formula & symmetry & case & functional & remark & result \\
\hline
tetragonal Ir₂LaGe₂ & P4/nmm, #129 & - & r²SCAN & - & elastic constant C11 229 GPa; elastic constant C12 130 GPa; elastic constant C13 124 GPa; elastic constant C33 245 GPa; elastic constant C44 67.5 GPa; elastic constant C66 46.4 GPa \\
tetragonal SnAl₂ZnSb₄ & I4̄2m, #121 & temperature: 600, bands: hse06, carriers: holes, doping: 19 & phonons at Γ and the response to a field (r2SCAN) & - & static permittivity entered in the AMSET transport calculation 14.3; effective polar phonon frequency in energy units 29 meV \\
Cs3RhH6 & Fm-3m & - & r²SCAN & - & V_zz(Rh) 0.00 ×10²¹ V/m²; V_zz(H) 1.14 ×10²¹ V/m²; electric field gradient asymmetry η at the hydrogen nucleus 0.00; H quadrupolar coupling magnitude 0.079 MHz; highest pure quadrupole resonance frequency of hydrogen 0.059 MHz \\
half-Heusler IrHfSb & - & absolute temperature 300 K & r²SCAN & - & phonon frequency at which cumulative κ_lat reaches 50% of the total 84 cm^-1; phonon frequency at which cumulative κ_lat reaches 90% of the total 144 cm^-1 \\
KBiHg2F8 & Pmmm & - & r²SCAN & - & band gap E_g neglecting spin-orbit coupling (r2SCAN) 2.98 eV \\
monoclinic AuAgBaF₆ & C2, #5 & shear strain of +4.5% between the [001] and [010] directions & vdW-DF-C09 & - & ΔE vs. the undeformed cell -0.204 meV/atom; shear stress τ -0.077 GPa \\
AgAlO2 & Pna21 & Ti on Al's site & r2SCAN with HSE06 band edges & further charges may be stable & (0/+1) level relative to the valence band maximum 2.32 eV; (0/+1) level's depth below the conduction band minimum 0.07 eV \\
trigonal Os₂BaO₆ & P3̄1m, #162 & - & r²SCAN & - & elastic shear modulus 36 GPa; elastic modulus 96 GPa \\
rhombohedral Ga₂O₃ & R3m, #160 & - & r2SCAN shifted to the HSE06 gap & - & lowest photon energy with direct absorption coefficient α_dir ≥ 1 μm⁻¹ 3.84 eV; computed onset–gap separation (E_onset − E_gap) 0.06 eV; lowest photon energy with direct absorption coefficient α_dir ≥ 10 μm⁻¹ 4.94 eV; direct optical absorption coefficient α at λ = 589 nm 0.00 per μm; theoretical maximum power conversion efficiency of a 0.5 μm thick solar cell from direct absorption 0.2 % \\
hexagonal GaCo₃Mg₂ & P6₃/mmc, #194 & - & r²SCAN & - & saturation magnetization 0.59 T; spin polarization of the density of states at the Fermi level -16 % \\
antifluorite Ir₂P(110) grown on orthorhombic AlGaN₂(100) [wurtzite (11-20)] & - & - & r2SCAN+rVV10 & - & shortest nearest-neighbor distance across the interface 2.10 Å; dipole potential step across the interface 0.715 eV \\
monoclinic Pa₃Tl₂Se₈ & C2/m, #12 & - & r2SCAN+rVV10 & - & energy above the ground-state hull 72 meV/atom; E_coh 4.87 eV per atom; ρ 6.58 g/cm3; formation energy with SOC -1.250 eV per atom \\
MnPt2Ni3 & Pmmm & - & r²SCAN & doubtful: it includes the strain energy of another functional's geometry & ΔE_f -0.19 eV per atom \\
tetragonal FeAgBr₄ & P4̄2c, #112 & - & HSE & - & computed energy band gap 2.53 eV \\
monoclinic TaS₂Cl₂ & C2/m, #12 & - & r²SCAN & - & net magnetic moment μ 0.00 μB per atom \\
orthorhombic GaSrBaGe & Amm2, #38 & - & r²SCAN & - & ρλ along the worst axis 258 ×10⁻¹⁶ Ω m² \\
β-LaB₅O₉ & - & absolute temperature 300 K & r²SCAN & - & phonon frequency at which cumulative κ_lat reaches 50% of the total 62 cm^-1; phonon frequency at which cumulative κ_lat reaches 90% of the total 281 cm^-1 \\
Zr3SiO8 & I-42m & - & r²SCAN & - & frequency of the highest polar LO mode 926 cm^-1 \\
LuNbO4 & P2/c & - & r2SCAN shifted to the HSE06 gap & - & long-wavelength index of refraction 2.14; high-frequency dielectric constant ε_∞ 4.59; index of refraction n for 589 nm light 2.19; long-wavelength refractive-index anisotropy 0.123; birefringence (λ = 589 nm) 0.135; Abbe no. 36 \\
orthorhombic SnPd₅Ca₆ & Immm, #71 & - & r²SCAN & - & unscreened plasma energy of the conduction electrons 3.42 eV; unscreened plasma energy (minimum over polarisation directions) 3.01 eV; energy of the lowest plasmon mode 10.17 eV; plasmonic quality factor −ε_1/ε_2 at 633 nm 1.3; solar absorptivity of the opaque material 32 %; T_vis of a 10 nm film 47 % \\
monoclinic AuPtBaSb₂ & P2₁/m, #11 & - & r2SCAN+rVV10 & - & minimum Pt–Sb interatomic distance 2.66 Å; minimum Au–Sb interatomic distance 2.83 Å; minimum Ba–Au interatomic distance 3.46 Å \\
orthorhombic WTaCN & Pmm2, #25 & - & GGA-PBEsol & - & volume per atom 10.5 Å^3/atom \\
Ca2AlTaO6 & P21/c & electrons & r2SCAN+SOC & - & Seebeck coefficient at 900 K and a carrier concentration of 1e+18 cm⁻³ -774 μV K⁻¹; Seebeck coefficient at 900 K and a carrier concentration of 1e+19 cm⁻³ -576 μV K⁻¹; Seebeck coefficient at 900 K and a carrier concentration of 1e+20 cm⁻³ -379 μV K⁻¹; Seebeck coefficient at 900 K and a carrier concentration of 1e+21 cm⁻³ -192 μV K⁻¹ \\
monoclinic PtAgF₅ & C2/c, #15 & electrons in the conduction band & HSE06+SOC & - & Seebeck coefficient at 900 K and a carrier concentration of 1e+18 cm⁻³ -791 μV K⁻¹; Seebeck coefficient at 900 K and a carrier concentration of 1e+19 cm⁻³ -593 μV K⁻¹; Seebeck coefficient at 900 K and a carrier concentration of 1e+20 cm⁻³ -394 μV K⁻¹; Seebeck coefficient at 900 K and a carrier concentration of 1e+21 cm⁻³ -191 μV K⁻¹ \\